HSE06 with spin–orbit coupling gives valence-band holes in Ga3BN4 [No. 8] a S (300 K, doping 1e+18 cm⁻³) of 493 μV/K, a S (300 K, doping 1e+19 cm⁻³) of 298 μV/K, a S (300 K, doping 1e+20 cm⁻³) of 124 μV/K and a S (300 K, doping 1e+21 cm⁻³) of 53 μV/K. r2SCAN+rVV10 predicts that C6H6N4O8 [P-1] has an elastic stiffness C44 of 14.5 GPa, an elastic stiffness C55 of 8.8 GPa, an elastic stiffness C66 of 13.5 GPa, an elastic stiffness C14 of 2.3 GPa, an elastic stiffness C15 of 2.5 GPa and an elastic stiffness C16 of 3.8 GPa. DFT-r2SCAN gives AgHfSi2O7 [No. 5] an average Ag vibrational frequency ω_av of 116 1/cm, an average Hf vibrational frequency ω_av of 156 1/cm, an average Si vibrational frequency ω_av of 580 1/cm and an average O vibrational frequency ω_av of 489 1/cm. revTPSS gives HgAl2Se4 [No. 111] a theoretical min. direct gap of 1.266 eV. r2SCAN+rVV10 gives Os2As3Se [C2/m] an incompressibility of 176 GPa. DFT-r2SCAN gives Sr2Pd2Zn [No. 71] a plasma frequency of 4.67 eV, a root mean square (RMS) electron velocity on the Fermi surface of 6.64 ×10⁵ m/s, a bulk resistivity × electron mean free path of 15.6 ×10⁻¹⁶ Ω m², a minimum plasma frequency of 3.94 eV, a largest principal plasma frequency of 5.44 eV and a product of resistivity and electron mean free path along the most favourable axis of 12.3 ×10⁻¹⁶ Ω m². DFT-r2SCAN gives NbN2F5 [Imm2] a NLO coefficient d_powder of 0.40 pm/V, a largest second-harmonic generation d coefficient for all-parallel polarisations of 0.85 pm/V and a Miller coefficient of 0.319 pm/V. PET-OMat-S (machine-learned potential) predicts that Co3FeNi4 [No. 8] has a heat of formation of -0.01 eV per atom. G₀W₀@r2SCAN predicts that ZrRu2 [No. 194] has a hot-electron lifetime at 2 eV (G0W0) of 5.1 fs, an inelastic mean free path of electrons at 2 eV from one-shot GW of 1.1 nm, an inelastic mean free path of electrons at 5 eV from one-shot GW of 0.6 nm, a hot-hole lifetime at 2 eV (G0W0) of 4.7 fs and a hole IMFP at 2 eV (G0W0) of 1.7 nm. DFT-r2SCAN gives SrNi2GeAs [No. 107] (remark: metallic, and in good metals electrons carry most of the heat) a K/μ of 1.90, a longitudinal wave velocity of 4.36 km s⁻¹, a shear-wave speed c_s of 2.42 km s⁻¹, a mean sound velocity v_m of 2.70 km s⁻¹, a Debye characteristic temperature of 308 K and a minimum lattice thermal conductivity of 0.75 W/m·K. DFT-r2SCAN predicts that Eu2Cu5Al5 [Pmmm] has a plasma frequency of 3.56 eV, a root mean square (RMS) electron velocity on the Fermi surface of 3.85 ×10⁵ m/s, a bulk resistivity × electron mean free path of 16.6 ×10⁻¹⁶ Ω m², a minimum plasma frequency of 3.42 eV, a largest principal plasma frequency of 3.75 eV and a product of resistivity and electron mean free path along the most favourable axis of 14.7 ×10⁻¹⁶ Ω m². r2SCAN+U+rVV10 gives Cu3(TeO3)2Br2 [No. 12] a largest sphere-integrated spin magnetic moment of 0.68 μB. DFT-r2SCAN gives Cs3TlTe2O8 [No. 164] a mean Bader atomic volume of cesium of 36.2 Å3, a mean Bader atomic volume of thallium of 27.6 Å3, a mean Bader atomic volume of tellurium of 13.3 Å3 and a mean Bader atomic volume of oxygen of 19.6 Å3. DFT-r2SCAN gives Ni2CoAl [F-43m] a N(E_F) of 0.88 per eV per atom. r2SCAN+rVV10 predicts that Tl2CrU2S6 [No. 12] has a mean Bader atomic volume of thallium of 31.1 Å3, a mean Bader atomic volume of chromium of 10.5 Å3, a mean Bader atomic volume of uranium of 20.1 Å3 and a mean Bader atomic volume of sulfur of 28.4 Å3. DFT-HSE06 predicts that Cs2NaPt3RhTe6 [No. 166] has a theoretical E_gap of 1.25 eV. r2SCAN+rVV10 predicts that CsK2Ag3Bi2 [No. 166] has an average on-site IFC (Cs) of 23 N/m, an average on-site IFC (K) of 25 N/m, an average on-site IFC (Ag) of 55 N/m and an average on-site IFC (Bi) of 90 N/m. DFT-r2SCAN gives Tm2Cu2In [P4/mbm] a highest lattice vibrational frequency of 190 1/cm, a phonon band center of 111 1/cm, a Debye temperature from the mean phonon frequency of 213 K, a largest phonon band gap of 27 1/cm, a ZPE of 20.6 meV atom⁻¹ and a specific isochoric heat capacity c_v at T = 298 K of 0.209 J/(g K). DFT-r2SCAN predicts that Cu2Al2SeS3 [No. 5] has an ε_s of 8.2. DFT-r2SCAN gives Na2SnBrI3 [No. 107] an electron band mass of 0.17 m0. DFT-r2SCAN predicts that ZrScRh10 [No. 12] has an average nearest-neighbor distance around Zr (CN = 12) of 2.770 Å and an average nearest-neighbor distance around Sc (CN = 12) of 2.768 Å. DFT-r2SCAN gives CsCl-type LaIn [Pm-3m] an Eliashberg coupling constant λ of 0.25, a relative contribution of the three lowest phonon branches to λ of 72 %, a superconducting critical temperature T_c of 0.00 K, a T_c^aniso of 0.00 K, an electronic heat capacity coefficient renormalised by electron-phonon coupling of 2.5 mJ/(K² mol of formula units) and a N(E_F) for both spins of 0.42 per eV per atom. DFT-r2SCAN gives TaOsB [Pmma] a volume of 12.3 Å³ per atom. DFT-r2SCAN gives CoNi6Zn3 [No. 11] a theoretical E_gap of 0.00 eV.